Within MEAM (force field), alpha-PtTi is found to have a unit-cell volume (4 atoms) of 63.22 Å³.

Within HSE06, Co3AlSc2 (space group R-3m) (remark: doubtful: it relaxed to a cell whose proportions differ from the given one's by over 8%) is found to have a unit-cell volume (hexagonal axes) of 249.8 Å³, a number of atoms in the cell of 18 and a volume per atom of 13.88 Å³.

Within r2SCAN, Al2Ni4KAs2 (space group I4/mmm) is found to have a unit-cell volume (Z = 2) of 291.2 Å³.

pyrochlore cadmium pyrotantalate was studied in PBEsol, where its unit-cell volume equals 1123 Å³, its number of formula units Z equals 8 and its volume per atom equals 12.76 Å³.

SnZn4Se5 (space group I4/mmm) was studied in r²SCAN+SOC, where its unit-cell volume (20 atoms) equals 410.1 Å³ and its volume per atom equals 20.51 Å³.

Pd8Mn (space group I4/mmm) was studied in PBEsol, where its unit-cell volume (18 atoms) equals 259.8 Å³ and its volume per atom equals 14.43 Å³.

Within PBEsol, CaNaClBr2 (space group Cmcm) is found to have a unit-cell volume (Z = 4) of 541.3 Å³.

Zn5SeTe4 (space group I-4) was studied in r2SCAN, where its unit-cell volume equals 546.3 Å³, its number of formula units Z equals 2 and its volume per atom equals 27.31 Å³.

VCrNaF6 (space group P312) was studied in r²SCAN+U, where its unit-cell volume (9 atoms) equals 115.6 Å³.

Within PBE+U, NaLuCo6O8 (space group R-3) is found to have a unit-cell volume (hexagonal axes, 48 atoms) of 540.5 Å³.

Ni7Co9H4 (space group Cmmm) was studied in r2SCAN, where its unit-cell volume (Z = 4) equals 734.4 Å³.

Within MACE-MPA-0 (machine-learned potential), Ni2CoMo (space group Cmcm) is found to have a unit-cell volume (Z = 4) of 188.8 Å³.